Simulation summary

monoclinic Ba3V4O13 (C2/c)
functional: DFT-r2SCAN
m_e* (11° from [001]): 18 m_0
m_e* (11° from a*): 40 m_0

monoclinic Ba3S4Br2 (C2/c)
functional: r2SCAN+rVV10 shifted to the HSE06 gap
refractive index n for 589 nm light polarised at 36° to the c axis: 2.03
refractive index along the b axis at 589 nm: 2.14
refractive index for 589 nm light polarised at an angle of 49° to the a-axis: 2.19

monoclinic In3PaBr7 (Cm)
functional: r2SCAN+rVV10
E_VBM − E_VBM(opposite spin): 0.85 eV
CBM offset between the two spin channels: 0.53 eV

monoclinic CuAu5 (C2/m)
functional: DFT-r2SCAN
DOS at the Fermi level (SOC included): 0.28 per eV per atom

orthorhombic Sr2SiSe2S2 (Ama2)
functional: PBEsol, with the gap widened to HSE06's
electronic dielectric constant with a scissor shift to the HSE06 band gap: 4.8
static relative permittivity ε_r with the bandgap opened to match HSE06: 11.1

RbCdInBr6 (P312)
functional: r2SCAN + SOC
hole-band spin splitting: 0.00 meV
magnitude of the conduction-band spin splitting: 0.00 meV

NbS2–1L-WSSe (S side down) interface
functional: r2SCAN+rVV10
unrelaxed work of separation W_sep: 0.322 J m-2
interfacial separation d_int: 3.214 angstrom
work function Φ of the contact: 6.297 eV
vacuum level shift on adding the 2D layer: -1.197 eV

a-(ZnO)0.76(HfO2)0.198(In2O3)0.042
functional: r2SCAN+rVV10
remark: a learned potential made the glass
c_v (harmonic, 100 K): 0.192 J/g·K
c_v (harmonic, 150 K): 0.271 J/g·K
c_v (harmonic, 200 K): 0.330 J/g·K
c_v (harmonic, 250 K): 0.373 J/g·K
c_v (harmonic, 300 K): 0.403 J/g·K
c_v (harmonic, 400 K): 0.440 J/g·K